pyrite-type SiAs₂(110) surface, top layer As, then Si₂As₂ / r2SCAN / E_surf 0.68 J/m2
Li₂SrBr₄(100) surface (Pnma) / r2SCAN+rVV10 / E_surf 0.31 J/m2
Sc₂TaS₆(112̄9) surface (R3̄) / r2SCAN+D4 / E_surf 0.27 J/m2
BiIn2Se4I (Pnma), (102) surface / r2SCAN+rVV10 (remark: perhaps lowered by a distortion) / E_surf 0.29 J/m2
ordered Ga₀.₈₇₅Al₀.₁₂₅P(110) surface (F4̄3m) / r2SCAN / E_surf 0.93 J/m2
TlAsO₂(110) surface (Cc) / r2SCAN / E_surf 0.15 J/m2
CsMgH₃(101̄4) surface (R3̄m), top layer half a layer of Mg₂H₂, then 2 H / r2SCAN / E_surf 0.31 J/m2
CaHfO3 (P42mc), (110) surface / r2SCAN / E_surf 2.65 J/m2
NaIrS₂(112̄0) surface (P3̄m1), d_slab = 9.1 Å / r2SCAN / E_surf 1.25 J/m2
In3(PO4)2 (I-43d), (110) surface, ending in half a plane of O over O (out of PO3), half a plane of In2P2O4, PO2 (out of PO3), half a plane of O and In4O2 / r2SCAN / E_surf 0.85 J/m2
Cs₆TlPb₅Br₁₈(102̄) surface (P1̄) / r2SCAN+rVV10 / E_surf 0.28 J/m2
AgZnGa(110) surface (I4mm), d_slab = 12.2 Å / HISS (remark: doubtful: it includes the strain energy of another functional's geometry) / E_surf 0.44 J/m2